First-principles data

InTe [R3m], isolated sheet, 2-layer | SevenNet-l3i5+D3(BJ) (machine-learned potential) | cleavage energy E_cl: 0.28 J/m2
rock-salt LaS (100) [Fm-3m] | DFT-PBE | work function φ: 2.21 eV; vs expt.: LaS (phase not stated): work function 3.73 eV (1500 K, thermionic emission)